First-principles data

Formula & Space group & Functional & Result \\
\hline
Al2Mo2V3Nb & C2 & BEEF-vdW & unit-cell volume 239.9 Å³; number of atoms in the cell 16 \\
Sn2BiScSe2S3 & Cm & HSE06 & unit cell volume (Z = 2) 487.1 Å³ \\